{"compound": "LaNi4Au", "space_group": "F-43m", "system": "Au-197 Moessbauer spectrometry", "method": "DFT-r2SCAN", "quadrupole splitting (Au) [mm/s]": 0.00}